* MgAl2O4 spinel in Fd-3m: r2SCAN wavenumber of the lowest-lying optical phonon at the Brillouin zone centre (negative if imaginary) 265.8 cm-1, isotropic average of the lattice thermal conductivity tensor at 300 K 35.86 W m⁻¹ K⁻¹, mean phonon thermal conductivity κph at 300 K, excluding phonon-isotope scattering 36.33 W m⁻¹ K⁻¹ [observed: thermal conductivity = 15.1 W/(m K) (spinel, ceramic)]
* intermetallic HfCuSn in P6_3mc: r2SCAN N_5d(EF) of Hf in states/(eV·Hf atom) 0.71, N_3d(EF) of Cu in states/(eV·Cu atom) 0.082, N_5s(EF) of Sn in states/(eV·Sn atom) 0.007, N_5p(EF) of Sn in states/(eV·Sn atom) 0.076
* Na4FeO3 (sodium iron oxide) in Cc: r2SCAN+U rms displacement u_rms of O along [100] at T = 298 K 0.107 Å, b-axis RMS displacement of O at 298 K 0.102 Å, rms thermal displacement of O atoms parallel to c at 298 K 0.119 Å
* intermetallic HfRuIrIn in F-43m: r2SCAN N_5d(EF) of Hf in states/(eV·Hf atom) 0.037, N_4d(EF) of Ru in states/(eV·Ru atom) 0.16, N_5d(EF) of Ir in states/(eV·Ir atom) 0.11, N_5s(EF) of In in states/(eV·In atom) 0.00, N_5p(EF) of In in states/(eV·In atom) 0.019
* intermetallic Nb5Mo4Pd in P4/mmm: r2SCAN elastic stiffness constant C11 348 GPa, elastic stiffness constant C12 162 GPa, elastic stiffness constant C13 144 GPa, elastic stiffness constant C33 342 GPa, elastic stiffness constant C44 46.6 GPa, elastic stiffness constant C66 49.5 GPa
* zinc nickel cyanide (ZnNi(CN)4) in P4_2/mcm, (100) surface, terminated by half a layer of Zn over 2 N, from the bulk band edges: HSE06 VBM depth below vacuum 8.4 eV
* La4SbTeS2 in Imma: r2SCAN+rVV10 N(EF) 0.48 per eV per atom
* C6H12Ga4O18P6 in P-1: r2SCAN+rVV10 shifted to the HSE06 gap direct absorption onset at α = 1 μm⁻¹ 7.17 eV, calculated excess of the optical onset over the energy gap 0.46 eV, direct absorption onset at α = 10 μm⁻¹ 7.81 eV, α_direct at λ = 589 nm 0.00 per μm, ideal solar cell efficiency for a 0.5 μm thick absorber with direct absorption only 0.0 %
* intermetallic Ca2Cu3AuSn4 in P-4m2: r2SCAN interband imaginary permittivity ε″ at 3 eV 12, interband imaginary permittivity ε″ at 5 eV 5.7
* Hf2TiIrO8 (hafnium titanium iridium oxide) in Cmm2: HSE06 maximum atom-resolved spin moment 0.583 Bohr magnetons
* Sc5Si4 (scandium silicide) in Cmce, (401) surface: r2SCAN surface energy 1.5 J/m2
* non-crystalline Hf–La–Al–Ta–O (13.9 at.% Hf, 9.3 at.% La, 8.6 at.% Al, 3.9 at.% Ta and 64.3 at.% O): r2SCAN+rVV10 (remark: a learned potential made the glass) glass-limit thermal conductivity at 300 K from Cahill's formula 0.89 W m⁻¹ K⁻¹, Cahill-Pohl minimum thermal conductivity at high temperature 0.99 W m⁻¹ K⁻¹, longitudinal sound speed cL 4.88 km s⁻¹, transverse sound velocity 2.52 km s⁻¹
* K2ThSeS2 in C2/m, missing S atom (v_S): DD-RSH-CAM (remark: further charges may be stable) trap level Et − Ev (2+/+) 2.77 eV, trap depth Ec − Et (2+/+) 1.70 eV, trap level Et − Ev (+/0) 3.64 eV, trap depth Ec − Et (+/0) 0.83 eV
* Si7C in P-43m: r2SCAN interband imaginary permittivity ε″ at 0.5 eV 0.89, interband imaginary permittivity ε″ at 0.75 eV 1.2, interband imaginary permittivity ε″ at 1 eV 1.5, interband imaginary permittivity ε″ at 1.25 eV 1.6, interband imaginary permittivity ε″ at 1.5 eV 1.9, interband imaginary permittivity ε″ at 2 eV 1.9
* Y4Ga2O9 (yttrium gallium oxide) in P2_1/c: r2SCAN shear modulus G 65.7 GPa, Young's modulus 167 GPa, Poisson's ratio 0.27, density 5.09 g/cm^3, bulk modulus B 123 GPa, AU 0.05
* intermetallic Sr2Pt2Ga in C2/c: r2SCAN net spin moment 0.0 μ_B/atom
* tetragonal potassium azide: r2SCAN αe 5.26, e⁻ polaron binding energy 177 meV, polaronic electron mass 5.7 m0, valence-band Fröhlich constant 6.83, average ħω_LO 31 meV
* WCr2PtP (tungsten chromium platinum phosphide) in P4/mmm: HSE03 maximum atom-resolved spin moment 3.280 Bohr magnetons
* HfNbRuZn in I4/mmm: optB88-vdW atomic volume 17 Å3/atom
* Ca3In2As4 (calcium indium arsenide) in Pnnm, native In interstitial (In_i): r2SCAN+rVV10 with HSE06 band edges ZPL position for electron capture by a center of charge +2 0.57 eV, lattice relaxation energy for electron capture by the +2 charge state 0.26 eV, peak emission energy Eem for electron capture at charge +2 (if radiative) 0.31 eV, emission FWHM at 300 K for electron capture in charge state +2 0.28 eV
* intermetallic Cr5Rh6Ir in Immm: r2SCAN calculated fundamental gap including spin–orbit effects 0.00 eV
* Ba3PtO4 in I4/mmm, +0.5% biaxial strain in the (001) plane: PET-OMat-S+D3(BJ) (machine-learned potential) (remark: without LO-TO splitting) ω_max(Γ) 597 cm-1
* intermetallic LiAu4Sn in F-43m: r2SCAN atomic volume 20 Å3/atom
* intermetallic Hf2RhIr in Pmmn: r2SCAN interband imaginary permittivity ε″ at 3 eV 11, interband imaginary permittivity ε″ at 5 eV 13